| formula | space group | case | functional | remark | result |
|---|---|---|---|---|---|
| SrZr0.375Sn0.625O3 | I4/mcm | random-alloy phase | r2SCAN meta-GGA | The cell didn't keep the structure that is given, since the atoms of one kind of site moved 0.33 Å together, so its values are those of a distorted form | E_mix -12.3 meV atom⁻¹; alloy interaction parameter -0.261 eV per shared site; crystallographic density D_x 6.00 g/cm^3; relative volume of mixing ΔV_mix/V_Vegard 0.2 % |
| W(Te0.3665Se0.6335)2 | P63/mmc | random-alloy phase | r2SCAN+rVV10 | - | E_mix 17.4 meV atom⁻¹; alloy interaction parameter 0.113 eV per shared site; crystallographic density D_x 9.19 g/cm^3; relative volume of mixing ΔV_mix/V_Vegard 1.4 % |
| Ni0.254Rh0.746 | Fm-3m | random-alloy phase | r2SCAN meta-GGA | - | E_mix 35.5 meV atom⁻¹; alloy interaction parameter 0.188 eV per shared site; net spin magnetic moment per atom 0.48 Bohr magnetons per atom; crystallographic density D_x 11.63 g/cm^3; relative volume of mixing ΔV_mix/V_Vegard 1.9 % |
| In0.867Bi0.133N | P63mc | random-alloy phase | r2SCAN meta-GGA | The cell didn't keep the structure that is given, since its atoms moved up to 1.4 Å from their sites, so its values are those of a distorted form | E_mix 40.1 meV atom⁻¹; alloy interaction parameter 0.694 eV per shared site; crystallographic density D_x 7.29 g/cm^3; relative volume of mixing ΔV_mix/V_Vegard -0.6 % |
| Ni0.75Zn0.25WO4 | P2/c | random-alloy phase | r2SCAN+U | - | E_mix 0.5 meV atom⁻¹; alloy interaction parameter 0.016 eV per shared site; net spin magnetic moment per atom 0.00 Bohr magnetons per atom; crystallographic density D_x 7.91 g/cm^3; relative volume of mixing ΔV_mix/V_Vegard 0.0 % |
| Cu2ZnSi0.375Sn0.625S4 | Pmn21 | random-alloy phase | r2SCAN meta-GGA | - | E_mix 7.4 meV atom⁻¹; alloy interaction parameter 0.254 eV per shared site; crystallographic density D_x 4.41 g/cm^3; relative volume of mixing ΔV_mix/V_Vegard 0.1 % |
| PdSiSn (Sn fraction 0.75) | Pnma | random-alloy phase | r2SCAN meta-GGA | - | E_mix 35.6 meV atom⁻¹; alloy interaction parameter 0.380 eV per shared site; crystallographic density D_x 9.15 g/cm^3; relative volume of mixing ΔV_mix/V_Vegard 0.8 % |
| Si0.933Ta0.067C | F-43m | random-alloy phase | r2SCAN meta-GGA | - | E_mix 83.4 meV atom⁻¹; alloy interaction parameter 2.681 eV per shared site; net spin magnetic moment per atom 0.00 Bohr magnetons per atom; crystallographic density D_x 3.94 g/cm^3; relative volume of mixing ΔV_mix/V_Vegard 0.4 % |
| In2.5Ga4.5Te10 | R32 | random-alloy phase | r2SCAN+rVV10 | - | E_mix 4.9 meV atom⁻¹; alloy interaction parameter 0.051 eV per shared site; crystallographic density D_x 5.51 g/cm^3; relative volume of mixing ΔV_mix/V_Vegard 0.4 % |
| InTa0.35Nb0.65O4 | P2/c | random-alloy phase | r2SCAN meta-GGA | - | E_mix -0.1 meV atom⁻¹; alloy interaction parameter -0.002 eV per shared site; crystallographic density D_x 6.92 g/cm^3; relative volume of mixing ΔV_mix/V_Vegard 0.0 % |
| V0.65Ti0.35O2 | Pnma | random-alloy phase | r2SCAN+U | - | E_mix -2.2 meV atom⁻¹; alloy interaction parameter -0.029 eV per shared site; net spin magnetic moment per atom 0.22 Bohr magnetons per atom; crystallographic density D_x 4.14 g/cm^3; relative volume of mixing ΔV_mix/V_Vegard 0.0 % |
| TiPt2.25Ir0.75 | Pm-3m | random-alloy phase | r2SCAN meta-GGA | - | E_mix -5.6 meV atom⁻¹; alloy interaction parameter -0.040 eV per shared site; crystallographic density D_x 17.67 g/cm^3; relative volume of mixing ΔV_mix/V_Vegard -0.3 % |